{"formula": "antiperovskite Co3AlC", "xc": "HSE06", "unit-cell volume (Z = 1) [Å³]": 49.01}
{"formula": "WAlSe4", "sg": "C2/m, monoclinic", "xc": "r2SCAN", "unit cell volume [Å³]": 521.9, "number of atoms in the cell": 24}
{"formula": "ScBN2", "sg": "R3m", "xc": "MACE-MPA-0 (machine-learned potential)", "volume of the conventional unit cell (hexagonal axes, Z = 6) [Å³]": 237.7}
{"formula": "PrMoO3", "sg": "Pnma, orthorhombic", "xc": "r2SCAN+U", "volume of the conventional unit cell (20 atoms) [Å³]": 266.2}